- Bi2Ca3Te6 (space group R-3m, #166), carriers: electrons, per-atom: 0.05: r2SCAN r2SCAN superconducting transition temperature at a doping of 0.05 electrons per atom 2.8 K, superconducting Tc from an anisotropic r2SCAN calculation with 0.05 extra electrons/atom 3.6 K, r2SCAN electron-phonon coupling constant λ at a doping of 0.05 electrons per atom 0.77, logarithmic moment ω_log of the r2SCAN Eliashberg spectral function at a doping level of 0.05 e⁻/atom 5.9 meV